Computed values

r2SCAN+U predicts that F6 Pd1 V1 [P-1] (for T = 300 K) has a lattice thermal conductivity κL of an individual 100 nm crystallite along the a axis of 3.5 W/m·K, a lattice thermal conductivity along the b axis within a single 100 nm grain of 3.6 W/m·K and a κL along c in a single 100 nm grain of 4.4 W/m·K.